First-principles data

[r2SCAN] Ba4CaMg3 (Pmmm): crystallographic density Dx = 3.08 g cm⁻³, E_coh = 1.93 eV per atom
[r2SCAN] YScW2C3 (Cm): number of electrons in occupied 4d states per Y atom = 2.1, number of electrons in occupied 3d states per Sc atom = 1.8, occupied Sc 3d band centre relative to EF = -2.59 eV, number of electrons in occupied 5d states per W atom = 4.7, occupied W 5d band centre relative to EF = -3.45 eV, number of electrons in occupied 2p states per C atom = 3.3